1. orthorhombic BaSrGe3 in #65: r²SCAN heat of formation -0.58 eV per atom